Cr2MnRh6 (space group C2/m, No. 12)
functional: r2SCAN meta-GGA
Cr 3d projected DOS at the Fermi level (states/eV per Cr atom): 0.74
Mn 3d projected DOS at the Fermi level (states/eV per Mn atom): 0.38
Rh 4d projected DOS at the Fermi level (states/eV per Rh atom): 0.81